| Crystal | Symmetry | Method | Remark | SiO2–SiSe2 mixing energy (I-42d endmembers as reference) [meV per atom] |
|---|---|---|---|---|
| OSe3Si2 | C2, No. 5 | r²SCAN | doubtful: the cell and its end members may not have kept one structure | 110.8 |